First-principles data

Cs3CaCu2F9 in C2 by r2SCAN+U → field gradient Vzz (Ca) 0.32 ×10²¹ V/m², field gradient's asymmetry (Ca) 0.09, quadrupole coupling size (Ca) 0.318 MHz, highest NQR line (Ca) 0.068 MHz, field gradient Vzz (Cu) -21.9 ×10²¹ V/m², field gradient's asymmetry (Cu) 0.49